According to r2SCAN+rVV10, HfCrSe4 (P2/m) has a mean atoms-in-molecules (AIM) basin volume for Cr of 10.5 Å^3, a mean atoms-in-molecules (AIM) basin volume for Hf of 12.9 Å^3 and a mean atoms-in-molecules (AIM) basin volume for Se of 28.1 Å^3.
At the r2SCAN meta-GGA level, Sn2Ni4Sr (I4/mcm) shows a mean atoms-in-molecules (AIM) basin volume for Sr of 18.3 Å^3, a mean atoms-in-molecules (AIM) basin volume for Ni of 14.4 Å^3 and a mean atoms-in-molecules (AIM) basin volume for Sn of 21.4 Å^3.
At the r2SCAN+rVV10 level, AlPSe4 (P-42c) shows a mean atoms-in-molecules (AIM) basin volume for Al of 6.2 Å^3, a mean atoms-in-molecules (AIM) basin volume for P of 15.1 Å^3 and a mean atoms-in-molecules (AIM) basin volume for Se of 36.0 Å^3.
According to r2SCAN meta-GGA, LiLa4Cd3 (I4/mmm) has a mean atoms-in-molecules (AIM) basin volume for Li of 4.3 Å^3, a mean atoms-in-molecules (AIM) basin volume for La of 30.7 Å^3 and a mean atoms-in-molecules (AIM) basin volume for Cd of 38.3 Å^3.
At the r2SCAN meta-GGA level, Pd2Rh5Fe4 (C2/m) shows a mean atoms-in-molecules (AIM) basin volume for Fe of 10.2 Å^3, a mean atoms-in-molecules (AIM) basin volume for Rh of 15.9 Å^3 and a mean atoms-in-molecules (AIM) basin volume for Pd of 15.7 Å^3.
According to r2SCAN meta-GGA, Mg3HgS4 (P-43m) has a mean atoms-in-molecules (AIM) basin volume for Mg of 6.4 Å^3, a mean atoms-in-molecules (AIM) basin volume for Hg of 25.3 Å^3 and a mean atoms-in-molecules (AIM) basin volume for S of 35.8 Å^3.
According to r2SCAN meta-GGA, MgPd2As (Cmcm) has a mean atoms-in-molecules (AIM) basin volume for Mg of 6.0 Å^3, a mean atoms-in-molecules (AIM) basin volume for Pd of 20.8 Å^3 and a mean atoms-in-molecules (AIM) basin volume for As of 18.0 Å^3.
At the r2SCAN meta-GGA level, ZnAg14Cu (Amm2) shows a mean atoms-in-molecules (AIM) basin volume for Cu of 13.9 Å^3, a mean atoms-in-molecules (AIM) basin volume for Ag of 17.2 Å^3 and a mean atoms-in-molecules (AIM) basin volume for Zn of 13.9 Å^3.